gallium arsenide GaAs, O–Si defect pair (O_{As}–Si_{Ga}) by DFT-r2SCAN (remark: O_As–Si_Ga(-2) has rearranged away from the named sites) -> metastable transition level above valence band (-1/-2) 0.54 eV
magnesium chromium telluride MgCr2Te4 in Fd-3m, at 600 K by r²SCAN+rVV10 -> frequency below which heat is carried in 100 nm grains (50%) 44 cm-1, frequency below which heat is carried in 100 nm grains (90%) 87 cm-1
zinc indium gallium oxide ZnInGaO4 in R3m, substitutional As impurity at the In site (As_{In}), in the growth that favours it most by r²SCAN with HSE06 band edges -> formation energy with Fermi level at valence band top (charge +2) -3.11 eV, formation energy with Fermi level at valence band top (charge 0) 1.79 eV
calcium lanthanum gold germanide CaLaAuGe in F-43m by DFT-r2SCAN -> shear modulus 28.5 GPa, Young's modulus 74.2 GPa, Poisson ratio 0.30, density 7.33 g/cm³, hydrostatic bulk modulus 62.3 GPa, universal anisotropy index 0.20
Ca3MgGa in Cmcm by DFT-r2SCAN -> unscreened plasma energy of free electrons 3.28 eV, least unscreened plasma energy over polarisations 3.16 eV, lowest plasmon 10.25 eV, plasmonic quality −ε1/ε2 at 633 nm 0.83, sunlight absorbed by an opaque piece 35 %, daylight through a 10 nm film 43 %
Ni7Sn3 intermetallic in C2/m by DFT-r2SCAN -> states at Fermi level with spin-orbit coupling 0.52 per eV per atom
PaS3 in P21/m by r²SCAN+rVV10 -> states at the Fermi level 0.22 per eV per atom
rhombohedral GeTe, substitutional Li impurity at the Ge site (Li_{Ge}), in the growth that favours it most by r²SCAN+rVV10 with HSE06 band edges -> formation energy with Fermi level in mid gap -0.27 eV